DFT results

crystal, space group, theory, result
F, R-3m, LDA, "unit-cell volume (hexagonal axes, 6 atoms) 71.43 Å³; volume per atom 11.91 Å³"
fcc gold, -, GGA-PBEsol, unit cell volume (4 atoms) 68.01 Å³
GaAg2BaGe, P4/nmm, GGA-PBEsol, unit cell volume 223.1 Å³; number of formula units Z 2; volume per atom 22.31 Å³
PbFe2BaO6, P4/mmm, GGA-PBEsol, unit cell volume (10 atoms) 115.1 Å³
Zr2Nb2WC5, R-3m, GGA-PBE, volume of the unit cell (hexagonal axes) 352.2 Å³; number of atoms in the cell 30; volume per atom 11.74 Å³
CdCu2SiTeS3, Cm, HSE, volume of the unit cell (Z = 2) 343.0 Å³
wurtzite magnesium sulfide, -, LAK, volume of the unit cell (4 atoms) 90.63 Å³
Al6PtCu, P4/mmm, GGA-PBE, volume of the unit cell 121.4 Å³; number of atoms in the cell 8; volume per atom 15.18 Å³
SnPdAuAg, F-43m, r2SCAN+rVV10, cell volume V (16 atoms) 279.0 Å³
RuUK2O6, Fm-3m, r²SCAN, unit cell volume (Z = 4) 541.6 Å³; volume per atom 13.54 Å³
Ga2Os4NbTa3, R-3m, r²SCAN, volume of the conventional unit cell (hexagonal axes) 464.7 Å³; number of formula units Z 3; volume per atom 15.49 Å³
ThBeB, P63/mmc, r²SCAN, volume of the conventional unit cell (Z = 2) 93.24 Å³